Calculated properties

Task: estimate the r2SCAN result for Cu2MgP2O8 (space group P1, No. 1).
Answer: average second-order on-site IFC of Cu atoms 196 N/m, average second-order on-site IFC of Mg atoms 173 N/m, average second-order on-site IFC of P atoms 977 N/m and average second-order on-site IFC of O atoms 348 N/m

Q: What does r²SCAN+rVV10 give for Rb2Te2 (space group P-62m)?
A: The average second-order on-site IFC of Rb atoms is 27 N/m and the average second-order on-site IFC of Te atoms is 60 N/m.

Task: estimate the r2SCAN result for usovite (Al2MgCaBa2F14).
Answer: average second-order on-site IFC of Ba atoms 90 N/m, average second-order on-site IFC of Ca atoms 144 N/m, average second-order on-site IFC of Mg atoms 198 N/m, average second-order on-site IFC of Al atoms 410 N/m and average second-order on-site IFC of F atoms 131 N/m

Q: What does r²SCAN+rVV10 give for C4H3KN2O4 (space group C2/c, No. 15)?
A: The average second-order on-site IFC of K atoms is 40 N/m, the average second-order on-site IFC of C atoms is 795 N/m, the average second-order on-site IFC of O atoms is 412 N/m, the average second-order on-site IFC of N atoms is 687 N/m and the average second-order on-site IFC of H atoms is 223 N/m.

Task: estimate the r2SCAN result for Al2InN3 (space group Cmc21, No. 36).
Answer: average second-order on-site IFC of In atoms 249 N/m, average second-order on-site IFC of Al atoms 340 N/m and average second-order on-site IFC of N atoms 303 N/m

Q: What does r²SCAN+rVV10 give for BaSe3 (space group P-421m)?
A: The average second-order on-site IFC of Ba atoms is 57 N/m and the average second-order on-site IFC of Se atoms is 100 N/m.

Task: estimate the r2SCAN result for ZnHg2S3 (space group Cmc21, No. 36).
Answer: average second-order on-site IFC of Hg atoms 66 N/m, average second-order on-site IFC of Zn atoms 103 N/m and average second-order on-site IFC of S atoms 124 N/m

Task: estimate the r²SCAN+U result for MoVGa2O6 (space group C2/c, No. 15).
Answer: average second-order on-site IFC of Ga atoms 372 N/m, average second-order on-site IFC of V atoms 290 N/m, average second-order on-site IFC of Mo atoms 358 N/m and average second-order on-site IFC of O atoms 245 N/m

Task: estimate the r2SCAN result for NiCa2N2 (space group I4/mmm, No. 139).
Answer: average second-order on-site IFC of Ca atoms 115 N/m, average second-order on-site IFC of Ni atoms 276 N/m and average second-order on-site IFC of N atoms 196 N/m

Task: estimate the r2SCAN result for epsilon-FeSi-type NiSi.
Answer: average second-order on-site IFC of Ni atoms 121 N/m and average second-order on-site IFC of Si atoms 157 N/m

Q: What does r2SCAN give for Ti5CaO11 (space group Pnma, No. 62)?
A: The average second-order on-site IFC of Ca atoms is 109 N/m, the average second-order on-site IFC of Ti atoms is 373 N/m and the average second-order on-site IFC of O atoms is 216 N/m.

Q: What does r2SCAN give for NaCN2H (space group Pbcm)?
A: The average second-order on-site IFC of Na atoms is 47 N/m, the average second-order on-site IFC of C atoms is 915 N/m, the average second-order on-site IFC of N atoms is 580 N/m and the average second-order on-site IFC of H atoms is 248 N/m.

Task: estimate the r²SCAN+rVV10 result for MgLu2Se4 (space group Fd-3m, No. 227).
Answer: average second-order on-site IFC of Lu atoms 132 N/m, average second-order on-site IFC of Mg atoms 85 N/m and average second-order on-site IFC of Se atoms 109 N/m

Q: What does r2SCAN give for Ca3InN3 (space group Cmcm)?
A: The average second-order on-site IFC of Ca atoms is 121 N/m, the average second-order on-site IFC of In atoms is 209 N/m and the average second-order on-site IFC of N atoms is 140 N/m.

Q: What does r²SCAN+rVV10 give for CaSrS2 (space group P4/nmm, No. 129)?
A: The average second-order on-site IFC of Sr atoms is 103 N/m, the average second-order on-site IFC of Ca atoms is 76 N/m and the average second-order on-site IFC of S atoms is 88 N/m.

Q: What does r2SCAN give for Cr4SiSe8 (space group F-43m, No. 216)?
A: The average second-order on-site IFC of Cr atoms is 165 N/m, the average second-order on-site IFC of Si atoms is 182 N/m and the average second-order on-site IFC of Se atoms is 127 N/m.

Task: estimate the r2SCAN result for RhScCa3O6 (space group R-3c, No. 167).
Answer: average second-order on-site IFC of Ca atoms 117 N/m, average second-order on-site IFC of Sc atoms 282 N/m, average second-order on-site IFC of Rh atoms 582 N/m and average second-order on-site IFC of O atoms 178 N/m

Q: What does r2SCAN give for BaSiTeO6 (space group P312, No. 149)?
A: The average second-order on-site IFC of Ba atoms is 95 N/m, the average second-order on-site IFC of Si atoms is 445 N/m, the average second-order on-site IFC of Te atoms is 805 N/m and the average second-order on-site IFC of O atoms is 271 N/m.

Task: estimate the r2SCAN result for TiLa2CaO6 (space group P21/c, No. 14).
Answer: average second-order on-site IFC of Ca atoms 188 N/m, average second-order on-site IFC of La atoms 178 N/m, average second-order on-site IFC of Ti atoms 303 N/m and average second-order on-site IFC of O atoms 152 N/m

Task: estimate the r²SCAN+rVV10 result for 3R-MoTe2.
Answer: average second-order on-site IFC of Mo atoms 271 N/m and average second-order on-site IFC of Te atoms 161 N/m

Q: What does r²SCAN+rVV10 give for Cu3(TeO3)2Br2 (space group C2/m)?
A: The average second-order on-site IFC of Cu atoms is 201 N/m, the average second-order on-site IFC of Te atoms is 439 N/m, the average second-order on-site IFC of Br atoms is 47 N/m and the average second-order on-site IFC of O atoms is 240 N/m.

Task: estimate the r2SCAN result for BaMo2O4(PO4)2 (space group P21/c).
Answer: average second-order on-site IFC of Ba atoms 76 N/m, average second-order on-site IFC of Mo atoms 778 N/m, average second-order on-site IFC of P atoms 968 N/m and average second-order on-site IFC of O atoms 326 N/m

Task: estimate the r2SCAN result for SnZnTeO6 (space group P321, No. 150).
Answer: average second-order on-site IFC of Zn atoms 104 N/m, average second-order on-site IFC of Sn atoms 418 N/m, average second-order on-site IFC of Te atoms 756 N/m and average second-order on-site IFC of O atoms 245 N/m

Task: estimate the r²SCAN+rVV10 result for Ta4BTe8 (space group Pbam, No. 55).
Answer: average second-order on-site IFC of Ta atoms 241 N/m, average second-order on-site IFC of B atoms 248 N/m and average second-order on-site IFC of Te atoms 123 N/m

Task: estimate the r2SCAN result for NASICON-type AgZr2P3O12.
Answer: average second-order on-site IFC of Ag atoms 31 N/m, average second-order on-site IFC of Zr atoms 394 N/m, average second-order on-site IFC of P atoms 1008 N/m and average second-order on-site IFC of O atoms 346 N/m